DFT results

formula, space group, case, experiment, functional, remark, result
Ba6Ag3N, P21/c, -, -, DFT (r2SCAN), -, magnetisation 0.012 T; spin polarisation at Fermi level -1 %
Ga4OSe4, Cm, -, -, DFT (r2SCAN), -, volume 24 Å³ per atom
Sc2CrH6, Fm-3m, -, -, DFT (PBEsol), -, bulk modulus 112 GPa
Ba3Pt4Ga2, C2/m, -, -, DFT (r2SCAN), -, mean Bader charge (Ba) 1.29 e; mean Bader charge (Pt) -1.14 e; mean Bader charge (Ga) 0.35 e
Ba2PdCuSb2, P-6m2, -, -, r2SCAN+rVV10, -, interband ε2 (0.5 eV) 9.2; interband ε2 (0.75 eV) 9.6; interband ε2 (1 eV) 16; interband ε2 (1.25 eV) 4.8; interband ε2 (1.5 eV) 7.0; interband ε2 (2 eV) 9.8
VRh2Ir, P4/mmm, -, -, DFT (r2SCAN), -, formation energy -0.5 eV per atom
K4BaV6O18, R3c, -, -, DFT (r2SCAN), -, nearest neighbours (V–O) 1.64 Å; nearest neighbours (K–O) 2.74 Å; nearest neighbours (Ba–O) 2.77 Å
PdPtAl, Pnma, -, -, DFT (r2SCAN), -, interband ε2 (3 eV) 11; interband ε2 (5 eV) 6.1
PbCuF4, I4/mcm, -, -, r2SCAN+U, -, net magnetic moment 0.0 μB per atom
La(SeO4)F, C2/m, -, -, DFT (r2SCAN), -, hole Frohlich coupling 11.1; mean longitudinal polar phonon 49 meV
LaAgCdAs2, P3m1, -, -, DFT (r2SCAN), -, hole mass (harmonic mean over directions) 0.200 m_e
Nb12CuAl3, Pmmm, -, -, DFT (r2SCAN), -, absorption of a small sphere in water (400 to 700 nm) 12 μm²/μm³; absorption of a small sphere in water (700 to 1350 nm) 4.0 μm²/μm³
cubic KMgH3(100) with a tetragonal Bi2OS2(001) overlayer, -, -, -, r2SCAN+rVV10 with HSE06 band edges, -, valence offset (film less substrate) 0.0177 eV; conduction offset (film less substrate) -2.66 eV
Zn3Si8N10, P21/m, -, -, DFT (r2SCAN), -, formation energy -0.8 eV per atom
NpCmPo6, Amm2, -, -, r2SCAN+rVV10, "One compound that might be among its lowest competing phases, NpPo5 (structure by analogy, space group Pna2_1, with 24 atoms in its primitive cell), went uncalculated, so the energy above the hull may be too low", energy above hull 0.0 meV/atom
calcite CaCO3, R-3c, -, "shear modulus 30.6 GPa (calcite, isotropic polycrystalline average), Young's modulus 84 GPa (calcite, polycrystal, quasi-isotropic average)", r2SCAN+rVV10, -, shear modulus 34 GPa; Young's modulus 90 GPa
insoluble anhydrite (CaSO4), -, "N_O center, 8g site at (0.17, 0.51, 0.25), under growth conditions most favorable to the defect", -, r2SCAN with HSE06 band edges, further charges may be stable, formation energy with Fermi level at valence band top (charge 0) 3.47 eV; formation energy with Fermi level at valence band top (charge -1) 6.54 eV
ScHf2Ti3N6, C2/m, -, -, DFT (r2SCAN), -, interband ε2 (0.5 eV) 45; interband ε2 (0.75 eV) 43; interband ε2 (1 eV) 16; interband ε2 (1.25 eV) 8.0; interband ε2 (1.5 eV) 5.1; interband ε2 (2 eV) 3.0
Sr2TiPd4Sb3, P-4m2, -, -, DFT (r2SCAN), -, states at the Fermi level 0.50 per eV per atom
Cu9Co2Sb, P-3m1, -, -, DFT (PBEsol), not the ground state, calculated band gap 0.0 eV
CaCu5-type SrPt5(21-30) surface, -, -, -, r2SCAN+rVV10, -, surface energy 1.9 J/m²
Cu2AlBSe4, I-4, -, -, DFT (r2SCAN), -, "rms displacement at 298 K (Se, c) 0.085 Å; rms displacement at 298 K (Se, perpendicular to c) 0.083 Å"
Pt2InBi, P-6m2, -, -, DFT (r2SCAN), "metallic, and in good metals electrons carry most of the heat", bulk over shear modulus 3.16; longitudinal sound speed 3.61 km/s; transverse sound speed 1.70 km/s; mean sound speed 1.91 km/s; Debye temperature 205 K; minimum lattice thermal conductivity 0.50 W/(m K)
Fe4GeSi4, P4mm, "double counting: fixed, bands: r2scan, kelvin: 600", -, "r2SCAN+DMFT at 600 K with a fixed double counting, paramagnetic", -, "paramagnet's gap by DMFT 0.0 eV; mass enhancement by DMFT 1.32; electronic heat capacity coefficient γ by DMFT, per formula unit 4.3 mJ/(mol K²); paramagnet's largest lasting local moment along one axis by DMFT 0.20 μB; largest instantaneous local moment along one axis by DMFT 1.58 μB"